Calculated properties

Within r²SCAN, the (001) surface of alpha-Sr2V2O7 (O termination above SrO3, from the bulk band edges) is found to have a surface ionisation energy of 6.7 eV.
The (100) surface of potassium gold chloride KAuCl2 (C2/m, No. 12) (film thickness 4.1 Å) was studied in r²SCAN, where its surface ionisation energy equals 6.3 eV.
The (100) surface of silver vanadium oxide AgV3O8 (P21/m, No. 11) (O termination above V, from the bulk band edges) was studied in r²SCAN, where its surface ionisation energy equals 6.5 eV.
Within r²SCAN, a sheet of Sb4S3Se3 (+1% biaxial strain in its plane) (remark: doubtful) is found to have an ionisation energy of 5.7 eV.
Within GGA-PBEsol, the (11-20) surface of ordered Rb0.5Na0.5PbAs (P3m1, No. 156) (film thickness 4.3 Å) is found to have a surface ionisation energy of 2.9 eV.
The (11-20) surface of La3AgSiS7 (P63) (ending in half a plane of Ag2Si2S2 over S, from the bulk band edges) was studied in r²SCAN, where its surface ionisation energy equals 5.9 eV.
The (110) surface of Rb2Ag(SCN)3 (P21/c, No. 14) (Rb termination above N and N, from the bulk band edges) was studied in r²SCAN, where its surface ionisation energy equals 5.1 eV.
Within HSE06, the (111) surface of cubic Ca2Sn (Fm-3m, No. 225) (film thickness 8.6 Å) is found to have a surface ionisation energy of 3.2 eV.
Within HSE06, the (100) surface of Cd4Te3Se (Pmm2) (ending in Cd2Te2 over Cd2TeSe, from the bulk band edges) is found to have a surface ionisation energy of 5.8 eV.
Within r²SCAN, the (100) surface of calcium copper oxide CaCu2O2 (I41/amd, No. 141) is found to have a surface ionisation energy of 4.0 eV.
The (001) surface of rubidium chromium sulfide RbCr3S5 (C2/m, No. 12) (half a plane of Cr termination above S, from the bulk band edges) was studied in HSE06, where its surface ionisation energy equals 4.8 eV.
The (001) surface of sodium magnesium arsenide NaMgAs (P4/nmm, No. 129) was studied in r²SCAN, where its surface ionisation energy equals 3.1 eV.
The (101) surface of Be2Sn2As3P (C2) was studied in r2SCAN+rVV10, where its surface ionisation energy equals 5.2 eV.
Within r2SCAN+U, the (0001) surface of BaNi2(AsO4)2 (R-3, No. 148) is found to have a surface ionisation energy of 5.2 eV.
Within r2SCAN+rVV10, the (001) surface of mackinawite (FeS) (P4/nmm) (ending in S over 2 Fe, from the bulk band edges) is found to have a surface ionisation energy of 5.2 eV.
The (001) surface of lanthanum bismuth oxide La3BiO7 (Cmcm, No. 63) (2 O termination above LaBi, from the bulk band edges) was studied in r²SCAN, where its surface ionisation energy equals 5.9 eV.
The (11-2) surface of C3H5LiO4 (P21/c, No. 14) (H (out of Li2H5CO) termination above Li2H4CO (out of Li2H5CO) and HO3, from the bulk band edges) was studied in HSE06, where its surface ionisation energy equals 7.6 eV.
The (110) surface of Mg(NH3)(H5BN)2 (P21/c, No. 14) (half a plane of H termination above half a plane of H, HB, 2 H (out of H2B), half a plane of N2H4, half a plane of H, half a plane of N2H4, B (out of H2B), half a plane of H, 2 H, 2 H, MgN2, half a plane of H and MgH2, from the bulk band edges) was studied in r2SCAN+rVV10, where its surface ionisation energy equals 6.8 eV.
The (110) surface of terbium indium sulfide Tb3InS6 (Pnnm, No. 58) (half a plane of In2S4 termination above S, from the bulk band edges) was studied in r²SCAN (remark: 4f levels left out), where its surface ionisation energy equals 6.3 eV.
The (112) surface of HfZr3O8 (P-1) (ending in 2 O over 2 O and 2 O, from the bulk band edges) was studied in HSE06, where its surface ionisation energy equals 7.8 eV.
Within r2SCAN+rVV10, the (100) surface of hafnium tin oxide HfSnO3 (Amm2, No. 38) is found to have a surface ionisation energy of 6.0 eV.
The (101) surface of sodium gadolinium oxide NaGdO2 (I41/amd, No. 141) (Na termination above O, from the bulk band edges) was studied in HSE06, where its surface ionisation energy equals 5.5 eV.
Within r2SCAN+U, the (101) surface of NiV2Te2O10 (P-1) (ending in O over half a plane of Te and O, from the bulk band edges) is found to have a surface ionisation energy of 6.7 eV.
The (110) surface of zircon-type YAsO4 (I41/amd) (ending in 2 O over YAs, from the bulk band edges) was studied in r²SCAN, where its surface ionisation energy equals 8.4 eV.